Simulation summary

## BaNi4P2 (R-3m)
DFT (r2SCAN) results
reflectance dip wavelength: 450 nm
dip reflectance: 38 %

## TiAg3Zn12 (P4/mmm, no. 123)
DFT (r2SCAN) results
reflectance dip wavelength: 660 nm
dip reflectance: 71 %

## BaAg2TeSe4 (I222, no. 23)
r2SCAN+rVV10 results
reflectance dip wavelength: 500 nm
dip reflectance: 31 %

## HfRhPdAl (F-43m, no. 216)
DFT (r2SCAN) results
reflectance dip wavelength: 520 nm
dip reflectance: 33 %

## LaAlGe (P63/mmc)
DFT (r2SCAN) results
reflectance dip wavelength: 510 nm
dip reflectance: 39 %

## Sr3Ag2Al9 (Immm, no. 71)
DFT (r2SCAN) results
reflectance dip wavelength: 520 nm
dip reflectance: 60 %

## CaSc4Ir5 (P4/mmm, no. 123)
DFT (r2SCAN) results
reflectance dip wavelength: 420 nm
dip reflectance: 25 %

## Mg3AlSn2 (Cmmm, no. 65)
DFT (r2SCAN) results
reflectance dip wavelength: 740 nm
dip reflectance: 61 %

## NbMnIr2 (P4/mmm)
DFT (r2SCAN) results
reflectance dip wavelength: 700 nm
dip reflectance: 56 %

## ErCu4Ag (F-43m, no. 216)
DFT (r2SCAN) results
reflectance dip wavelength: 740 nm
dip reflectance: 47 %

## HfNiCuAl (F-43m)
DFT (r2SCAN) results
reflectance dip wavelength: 460 nm
dip reflectance: 35 %

## ThRhP (P6_3/mmc, no. 194)
DFT (r2SCAN) results
reflectance dip wavelength: 630 nm
dip reflectance: 39 %

## Sr2Ga3Al4Si (P-4m2)
DFT (r2SCAN) results
reflectance dip wavelength: 720 nm
dip reflectance: 52 %

## TiAs (titanium arsenide) (P6_3/mmc, no. 194)
DFT (r2SCAN) results
reflectance dip wavelength: 470 nm
dip reflectance: 43 %

## DyPt4In (F-43m, no. 216)
DFT (r2SCAN) results
reflectance dip wavelength: 700 nm
dip reflectance: 52 %

## Zr3As2P (P-3m1, no. 164)
DFT (r2SCAN) results
reflectance dip wavelength: 610 nm
dip reflectance: 39 %

## Y6PdAu5 (Cmmm, no. 65)
DFT (r2SCAN) results
reflectance dip wavelength: 460 nm
dip reflectance: 27 %

## HfNiRhIn (F-43m, no. 216)
DFT (r2SCAN) results
reflectance dip wavelength: 590 nm
dip reflectance: 39 %

## Sc2MnZnC (P4/mmm, no. 123)
DFT (r2SCAN) results
reflectance dip wavelength: 620 nm
dip reflectance: 41 %

## LaAg2SnSe4 (P2/m, no. 10)
r2SCAN+rVV10 results
reflectance dip wavelength: 570 nm
dip reflectance: 26 %

## Sr2Au5Ge (I4mm)
DFT (r2SCAN) results
reflectance dip wavelength: 540 nm
dip reflectance: 53 %

## NiPdCuAl (I-4m2, no. 119)
DFT (r2SCAN) results
reflectance dip wavelength: 520 nm
dip reflectance: 55 %

## Mg3NiIn3Ge2 (P-62m)
DFT (r2SCAN) results
reflectance dip wavelength: 460 nm
dip reflectance: 59 %

## ordered Mg0.5Zn2.5Ti2 (P4/mmm, no. 123)
DFT (r2SCAN) results
reflectance dip wavelength: 560 nm
dip reflectance: 51 %